Computed values

YInCu (I4mm) by PBEsol → lowest zone-centre optic mode frequency (negative when imaginary) 111.2 1/cm, phonon-limited basal-plane resistivity at 300 K 23.52 μΩ cm, phonon contribution to the c-axis resistivity at 300 K 36.27 μΩ cm, electron-phonon coupling constant λ 0.479, mean free path le of conduction electrons at 300 K 4.793 nm